DFT results

According to r2SCAN+U, CeNaCs2F6 [Fm-3m, #225] has a unit cell volume (40 atoms) of 780.8 Å³ and a volume per atom of 19.52 Å³.
According to rVV10, C12H8AgN5Se3 [C2, #5] has a unit cell volume (58 atoms) of 755.7 Å³.
At the MACE-MPA-0 (machine-learned potential) level, Cu3LiO2 [Pn-3m, #224] shows a unit cell volume of 131.5 Å³ and a number of atoms in the cell of 12.
According to r2SCAN+D3(BJ)-ATM, ZrIBr [Cm, #8] has a unit cell volume (Z = 4) of 360.9 Å³.
At the MS-B86bl level, Zn3HgSTe3 [R3m, #160] (remark: doubtful: the cell isn't fully relaxed) shows a unit cell volume (hexagonal axes) of 677.0 Å³, a number of formula units Z of 3 and a volume per atom of 28.21 Å³.
According to vdW-DF-cx, RhScO3 [R3c, #161] has a unit cell volume (hexagonal axes) of 330.3 Å³ and a number of formula units Z of 6.
According to HSE06+D3, stannite-type CdCu2SiTe4 has a unit cell volume (16 atoms) of 428.2 Å³.
According to HSE, HgAg2GeTe3Se [Cm, #8] has a unit cell volume of 493.9 Å³ and a number of formula units Z of 2.
At the LDA level, hcp Zn [P63/mmc, #194] shows a unit cell volume (2 atoms) of 27.11 Å³ and a volume per atom of 13.56 Å³.
At the PET-OMat-S (machine-learned potential) level, Ca3AsClBr2 [P4/mmm, #123] shows a unit cell volume (Z = 1) of 205.9 Å³.
According to GGA-PBEsol, In2Sc2N3F3 [C2, #5] has a unit cell volume (20 atoms) of 269.3 Å³.
According to r²SCAN, AgCu2AsTe4 [I-42m] has a unit cell volume (Z = 2) of 448.3 Å³ and a volume per atom of 28.02 Å³.